DFT results

compound; space group; method; remark; result
monoclinic Cd4Hg2Se2TeS3; C2; Stillinger-Weber (force field); -; "unit cell volume 655.1 Å³; number of formula units Z 2; volume per atom 27.30 Å³"
orthorhombic TaWO4; Cmmm; GGA-PBE; -; "cell volume V 137.6 Å³; number of formula units Z 2; volume per atom 11.46 Å³"
rhombohedral ZrTa4W3C8; R-3m; r²SCAN; -; "unit-cell volume (hexagonal axes) 528.0 Å³; number of atoms in the cell 48"
tetragonal Ba2SrTi3O9; P4mm; rigid-ion Morse (force field); doubtful; "cell volume V 188.6 Å³; number of formula units Z 1"
wurtzite zinc(II) selenide; -; GGA-PBE; -; "unit cell volume 94.62 Å³; number of formula units Z 2"
fluorite-type PtGa2; -; rev-vdW-DF2; -; "volume of the unit cell 216.2 Å³; number of formula units Z 4"
monoclinic KLuGe2O6; C2/c; r2SCAN+rVV10; -; "cell volume 551.6 Å³; number of formula units Z 4"
cubic Xe (xenon); Pm-3n; r2SCAN+D3(BJ)-ATM+SOC; -; "conventional cell volume 526.1 Å³; number of atoms in the cell 8"